According to DFT (r2SCAN), Si$_2$C$_5$ in Pna2$_1$ has a total spin moment of 0.00 μB/formula unit.

At the r²SCAN+rVV10 level, Zr$_2$B$_2$Se in P6$_3$/mmc shows a total spin moment of 0.00 μB/formula unit.

According to r²SCAN+U, FeTe$_6$O$_{13}$ in P$\bar{1}$ has a total spin moment of 0.00 μB/formula unit.

At the DFT (LDA) level, CoNiCl6 in P-31m (remark: another spin order may be lower) shows a total spin moment of 1.01 μB/formula unit.